Simulation summary

CrCmOS2 (C2/m) was studied in r2SCAN meta-GGA, where its mean net atomic charge of Cr from Bader analysis equals 1.48 e, its Bader partial charge averaged over Cm sites equals 1.99 e, its mean net atomic charge of O from Bader analysis equals -1.30 e and its mean net atomic charge of S from Bader analysis equals -1.09 e.